Calculations on Cr4AsP3 (Pmm2, orthorhombic) with r2SCAN meta-GGA yield an orbital-resolved DOS at EF for Cr 3d (eV⁻¹ per Cr atom) of 0.49, an orbital-resolved DOS at EF for As 4s (eV⁻¹ per As atom) of 0.007, an orbital-resolved DOS at EF for As 4p (eV⁻¹ per As atom) of 0.21 and an orbital-resolved DOS at EF for P 3p (eV⁻¹ per P atom) of 0.18.